DFT results

[r2SCAN meta-GGA] TiGa2 in I41/amd: phonon energy at which the cumulative resistivity at 77 K reaches 50% of its total = 18 meV